[DFT-r2SCAN] Na₂Sc₂TiSe₆ [C2/m]: principal EFG component Vzz at the Na site = -0.29 ×10²¹ V/m², Na quadrupolar asymmetry parameter ηQ = 0.09, Na quadrupolar coupling magnitude = 0.732 MHz, highest Na NQR frequency = 0.366 MHz, principal EFG component Vzz at the Sc site = -0.40 ×10²¹ V/m², Sc quadrupolar asymmetry parameter ηQ = 0.91
[r2SCAN+rVV10] Ba₂CeCu₂Se₅ [C2/m]: principal EFG component Vzz at the Ba site = 4.88 ×10²¹ V/m², Ba quadrupolar asymmetry parameter ηQ = 0.69, Ba quadrupolar coupling magnitude = 27.8 MHz, highest Ba NQR frequency = 15.0 MHz, principal EFG component Vzz at the Cu site = 1.34 ×10²¹ V/m², Cu quadrupolar asymmetry parameter ηQ = 0.08
[DFT-r2SCAN] Ni₅Pt₆In [P2/m]: principal EFG component Vzz at the In site = -4.97 ×10²¹ V/m², In quadrupolar asymmetry parameter ηQ = 0.30, In quadrupolar coupling magnitude = 92.8 MHz, highest In NQR frequency = 15.4 MHz
[DFT-r2SCAN] Sr₂Ti₄O₉F₂ [C2/m]: principal EFG component Vzz at the Sr site = -5.23 ×10²¹ V/m², Sr quadrupolar asymmetry parameter ηQ = 0.86, Sr quadrupolar coupling magnitude = 38.6 MHz, highest Sr NQR frequency = 6.03 MHz, principal EFG component Vzz at the F site = 2.59 ×10²¹ V/m², F quadrupolar asymmetry parameter ηQ = 0.19
[r2SCAN+rVV10] Ba₂LaIn₂Bi₄ [C2/m]: principal EFG component Vzz at the Ba site = -1.75 ×10²¹ V/m², Ba quadrupolar asymmetry parameter ηQ = 0.43, Ba quadrupolar coupling magnitude = 9.97 MHz, highest Ba NQR frequency = 5.14 MHz, principal EFG component Vzz at the La site = 6.57 ×10²¹ V/m², La quadrupolar asymmetry parameter ηQ = 0.26
[r2SCAN+rVV10] Sr8Ag2N [C2/m]: principal EFG component Vzz at the Ag site = 5.74 ×10²¹ V/m², Ag quadrupolar asymmetry parameter ηQ = 0.27, principal EFG component Vzz at the N site = 2.06 ×10²¹ V/m², N quadrupolar asymmetry parameter ηQ = 0.07, N quadrupolar coupling magnitude = 1.02 MHz, highest N NQR frequency = 0.782 MHz
[DFT-r2SCAN] CaPt3As [I4mm]: principal EFG component Vzz at the Ca site = 1.54 ×10²¹ V/m², Ca quadrupolar asymmetry parameter ηQ = 0.00, Ca quadrupolar coupling magnitude = 1.52 MHz, highest Ca NQR frequency = 0.325 MHz, principal EFG component Vzz at the As site = -6.80 ×10²¹ V/m², As quadrupolar asymmetry parameter ηQ = 0.00
[r2SCAN+rVV10] BaAgScTe3 [Cmcm]: principal EFG component Vzz at the Ag site = 1.28 ×10²¹ V/m², Ag quadrupolar asymmetry parameter ηQ = 0.84, principal EFG component Vzz at the Ba site = -0.80 ×10²¹ V/m², Ba quadrupolar asymmetry parameter ηQ = 0.21, Ba quadrupolar coupling magnitude = 4.59 MHz, highest Ba NQR frequency = 2.31 MHz
[r2SCAN+U] RbU(BO₃)₂ [R-3]: principal EFG component Vzz at the Rb site = 0.57 ×10²¹ V/m², Rb quadrupolar asymmetry parameter ηQ = 0.00, Rb quadrupolar coupling magnitude = 1.85 MHz, highest Rb NQR frequency = 0.923 MHz, principal EFG component Vzz at the B site = 2.63 ×10²¹ V/m², B quadrupolar asymmetry parameter ηQ = 0.00
[DFT-r2SCAN] Sr₄Sb₆O₁₉ [I23]: principal EFG component Vzz at the Sr site = -2.83 ×10²¹ V/m², Sr quadrupolar asymmetry parameter ηQ = 0.00, Sr quadrupolar coupling magnitude = 20.9 MHz, highest Sr NQR frequency = 3.48 MHz, principal EFG component Vzz at the Sb site = 2.17 ×10²¹ V/m², Sb quadrupolar asymmetry parameter ηQ = 0.13
[DFT-r2SCAN] CaPd₂Ag [P4/mmm]: principal EFG component Vzz at the Ca site = -0.34 ×10²¹ V/m², Ca quadrupolar asymmetry parameter ηQ = 0.00, Ca quadrupolar coupling magnitude = 0.337 MHz, highest Ca NQR frequency = 0.072 MHz, principal EFG component Vzz at the Pd site = -9.25 ×10²¹ V/m², Pd quadrupolar asymmetry parameter ηQ = 0.17
[DFT-r2SCAN] Ca₅Ni₂Sb [I4/mcm]: principal EFG component Vzz at the Ni site = -2.51 ×10²¹ V/m², Ni quadrupolar asymmetry parameter ηQ = 0.95, Ni quadrupolar coupling magnitude = 9.84 MHz, highest Ni NQR frequency = 5.61 MHz, principal EFG component Vzz at the Sb site = 4.66 ×10²¹ V/m², Sb quadrupolar asymmetry parameter ηQ = 0.00
[DFT-r2SCAN] Zr₂CrZn [P4/mmm]: principal EFG component Vzz at the Zr site = -1.01 ×10²¹ V/m², Zr quadrupolar asymmetry parameter ηQ = 0.00, Zr quadrupolar coupling magnitude = 4.31 MHz, highest Zr NQR frequency = 1.29 MHz, principal EFG component Vzz at the Cr site = 0.76 ×10²¹ V/m², Cr quadrupolar asymmetry parameter ηQ = 0.00
[r2SCAN+rVV10] BaSn₃S₆ [P2₁/m]: principal EFG component Vzz at the Ba site = 5.86 ×10²¹ V/m², Ba quadrupolar asymmetry parameter ηQ = 0.25, Ba quadrupolar coupling magnitude = 33.4 MHz, highest Ba NQR frequency = 16.9 MHz
[DFT-r2SCAN] BaSrZnN₂ [I4mm]: principal EFG component Vzz at the Ba site = 21.3 ×10²¹ V/m², Ba quadrupolar asymmetry parameter ηQ = 0.00, Ba quadrupolar coupling magnitude = 122 MHz, highest Ba NQR frequency = 60.8 MHz, principal EFG component Vzz at the Sr site = 6.27 ×10²¹ V/m², Sr quadrupolar asymmetry parameter ηQ = 0.00
[r2SCAN+U] MgCoP₄O₁₂ [C2/c]: principal EFG component Vzz at the Mg site = 0.61 ×10²¹ V/m², Mg quadrupolar asymmetry parameter ηQ = 0.32, Mg quadrupolar coupling magnitude = 2.93 MHz, highest Mg NQR frequency = 0.861 MHz, principal EFG component Vzz at the Co site = -9.03 ×10²¹ V/m², Co quadrupolar asymmetry parameter ηQ = 0.86